First-principles data

Formula  Space group  Theory  Remark  Total spin moment per formula unit [μB]
LaMnOTe₂  C2/m, no. 12  PBEsol+SOC  -  3.99
K₂PtAs₂  Cmmm, no. 65  r2SCAN+rVV10  -  0.32
C₃H₅Cl₃MnN₂  C2/c, no. 15  r2SCAN+rVV10  -  0.00
ThPd₅Cd₂  Pbam, no. 55  r²SCAN  -  0.00
Ti₂RuRh  Fm3̄m, no. 225  r²SCAN  -  0.00
AgMg₂InTe₄  I4̄, no. 82  HSEsol  -  0.00
LaMnF6  Cmcm  r2SCAN+U  -  0.00
La₂NiO₄  I4/mmm, no. 139  revTPSS  other calculations of this phase find no net moment  1.66